[hybrid DFT (HSE06)] amorphous gallium-germanium-arsenic-selenium-sulfur (15 at.% Ga, 20 at.% Ge, 16 at.% As, 28.4 at.% Se and 20.6 at.% S) (remark: a learned potential made the glass): calculated electronic band gap ignoring tail states = 2.156 eV
[r²SCAN+D3] amorphous germanium-arsenic-tellurium-selenium (19 at.% Ge, 14 at.% As, 32.2 at.% Te and 34.8 at.% Se) (remark: a learned potential made the glass): calculated electronic band gap ignoring tail states = 1.250 eV